- Sn2SeS3 (R-3m, #166): r²SCAN+rVV10 energy separation between the two highest valence bands 0.00 eV
- Tl3Nd2YTe6 (C2/m, #12): r²SCAN+rVV10 energy separation between the two highest valence bands 0.90 eV
- Li2Ti2O5 (lithium dititanate) (C2/m, #12): r²SCAN energy separation between the two highest valence bands 0.09 eV
- C12H14N2O6S (C2/c, #15): r²SCAN+rVV10 energy separation between the two highest valence bands 0.00 eV
- C14H12O5S (P-1, #2): r²SCAN+rVV10 energy separation between the two highest valence bands 0.15 eV
- Li6B4O9 (P21/c, #14): r²SCAN energy separation between the two highest valence bands 0.00 eV
- CsCuS4 (P212121, #19): r²SCAN+rVV10 energy separation between the two highest valence bands 0.00 eV
- KDySe2 (R-3m): r²SCAN+rVV10 energy separation between the two highest valence bands 0.00 eV
- BePtF6 (R-3, #148): r²SCAN energy separation between the two highest valence bands 0.22 eV